Simulation summary

TiTaWCu in #216; GGA-PBEsol; room-temperature resistivity: 24.6 μΩ-cm
ZrPd6Ag in P4/mmm; r²SCAN; average Bader charge of Zr: 1.84 e; average Bader charge of Pd: -0.33 e; average Bader charge of Ag: 0.13 e
Y6Bi2SbTe3 in #12; r²SCAN+rVV10; bulk modulus: 64 GPa
non-crystalline In0.71Ga0.29O1.5; r²SCAN+rVV10 (remark: a learned potential made the glass); volumetric mass density: 6.40 g cm⁻³
tetragonal YOF in P4/nmm, C on O's site; r²SCAN with HSE06 band edges; N_unpaired (q = +4): 0.00; N_unpaired (q = +2): 2; N_unpaired (q = +1): 1; N_unpaired (q = 0): 0.00; N_unpaired (q = -1): 1; N_unpaired (q = -2): 0.00
Sr2CaPd6Pt3 in R-3m; r²SCAN; Re(ε) at 633 nm: -6.0; ε″(633 nm): 20
Sr3WO6 in Cc, (010) surface; r²SCAN; surface formation energy: 0.93 J/m^2
MgAl2TiO6 in #146; r²SCAN (remark: signs depend on the cell's orientation); linear electrooptic coefficient r33 (electronic only): -0.98 pm/V; linear electrooptic coefficient r11 (electronic only): -1.02 pm/V; linear electrooptic coefficient r22 (electronic only): 0.27 pm/V; linear electrooptic coefficient r13 (electronic only): 0.06 pm/V; linear electrooptic coefficient r51 (electronic only): 0.06 pm/V; linear electrooptic coefficient r41 (electronic only): 0.00 pm/V
Ni2Zn3Ge in #227; r²SCAN; avg. on-site spring constant k of Ni: 137 N/m; avg. on-site spring constant k of Zn: 73 N/m; avg. on-site spring constant k of Ge: 179 N/m
Mg2Co12P7 in P-6; r²SCAN; (ρλ)_max (worst transport axis): 53.8 ×10⁻¹⁶ Ω m²; spin polarization of the current: 57 %
Ca3CdZnAs2S2 in #160; r²SCAN+rVV10; V/N: 22.6 A^3/atom
SrFeRuGe2 in #119; r²SCAN+SOC; orbital contribution to the Fe magnetic moment with spins oriented along the a axis: 0.067 μ_B; orbital contribution to the Ru magnetic moment with spins oriented along the a axis: 0.009 μ_B
La2Ni4InAl in P-3m1; r²SCAN; L*: 79; CIE 1976 a* coordinate: 0.00; b* value: 7; C* value in CIELAB color space: 7
K4LaNp3S8 in #166; r²SCAN+rVV10; n(Np 5f) per atom summed over filled states: 4.2; occupied Np 5f band center relative to the valence band maximum: -0.67 eV; n(S 3p) per atom summed over filled states: 4.8; occupied S 3p band center relative to the valence band maximum: -3.18 eV
Hf3CO2 in #71, biaxial ε_∥ = +2%, (001) plane; r²SCAN (remark: doubtful); unit-cell parameter c: 9.881 Å; distance from oxygen to the furthest atom in its first coordination sphere: 2.376 Å
Ge4SbTe5 in Immm; r²SCAN+rVV10; minimum Ge–Te interatomic distance: 2.93 Å; minimum Sb–Te interatomic distance: 3.00 Å
MgHf3N in #221; DFT-LDA; E_form: -0.84 eV per atom
LuV6Sn6 in P6/mmm; r²SCAN; Bader volume averaged over Lu sites: 15.2 Å^3; Bader volume averaged over V sites: 12.9 Å^3; Bader volume averaged over Sn sites: 24.1 Å^3
C8HCsN4O2 in #2, electron carriers; r²SCAN+SOC (remark: The electrons are so heavy that they may hop rather than move in bands, which the calculation assumes); thermoelectric power at 900 K and a carrier density of 1e+18 cm⁻³: -779 uV/K; thermoelectric power at 900 K and a carrier density of 1e+19 cm⁻³: -588 uV/K; thermoelectric power at 900 K and a carrier density of 1e+20 cm⁻³: -390 uV/K; thermoelectric power at 900 K and a carrier density of 1e+21 cm⁻³: -187 uV/K
MgCd4S5 in R3m; r²SCAN+rVV10 and r²SCAN; elastic stiffness C11: 90.7 GPa; elastic stiffness C12: 50.9 GPa; elastic stiffness C13: 45.6 GPa; elastic stiffness C33: 97.4 GPa; elastic stiffness C44: 14.3 GPa; elastic stiffness C14: -7.8 GPa
Ba2InO3Br(100) in #129, 10.6-Å-thick slab; DFT-LDA; surface ionization energy: 4.94 eV
ScMnC2 in P63/mmc; r²SCAN; optical reflectivity R at 450 nm: 45 %; optical reflectivity R at 550 nm: 42 %; optical reflectivity R at 633 nm: 41 %; optical reflectivity R at 650 nm: 41 %
BaMnO(BO3) in #62; r²SCAN+U and HSE06; static k value: 12.9
K2ZnCl4 in #62; r²SCAN+rVV10; Bader volume averaged over K sites: 21.7 Å^3; Bader volume averaged over Zn sites: 12.2 Å^3; Bader volume averaged over Cl sites: 33.8 Å^3
La2O2Te(105) in #139; r²SCAN+rVV10; surface formation energy: 0.93 J/m^2
HfTi2SnC4 in #156; GLLB-SC; hole eff. mass (directional harmonic avg.): 0.565 m₀
HfNiPdIn in F-43m; r²SCAN; L*: 71; CIE 1976 a* coordinate: 6; b* value: 5; C* value in CIELAB color space: 8
InGa2AlO6 in #15; r²SCAN with independent particles and HSE06's gap, at 589 nm; double refraction at 589 nm (if that is longer than the direct-gap wavelength): 0.044; n at 589 nm (for ħω < direct E_g): 1.87
Cr2Co3Sn2 in #160; GGA-PBEsol; net magnetization: 0.72 Bohr magnetons per atom
Nd2Co2Al in Immm; r²SCAN (remark: metallic, and in good metals electrons carry most of the heat); ratio of bulk modulus to shear modulus: 2.98; P-wave velocity V_P: 3.87 km s⁻¹; shear wave velocity: 1.86 km s⁻¹; average speed of sound: 2.10 km s⁻¹; Debye characteristic temperature: 228 K; κ_min: 0.56 W/(m K)
Y4RuZn in #15; r²SCAN; magnitude of e²qQ/h at the Zn site: 8.29 MHz; highest NQR transition frequency for Zn: 2.42 MHz
Li4Ba3Sn8 in #12; HSE06+SOC; undoped electrical conductivity over relaxation time along the best-conducting direction at 300 K: 79 ×10¹⁸ per Ω m s; undoped electrical conductivity over relaxation time along the best-conducting direction at 600 K: 84 ×10¹⁸ per Ω m s; undoped electrical conductivity over relaxation time along the best-conducting direction at 900 K: 90 ×10¹⁸ per Ω m s; intrinsic conductivity per relaxation time σ/τ at 300 K along the second most conductive axis: 37 ×10¹⁸ per Ω m s; intrinsic conductivity per relaxation time σ/τ at 600 K along the second most conductive axis: 36 ×10¹⁸ per Ω m s; intrinsic conductivity per relaxation time σ/τ at 900 K along the second most conductive axis: 37 ×10¹⁸ per Ω m s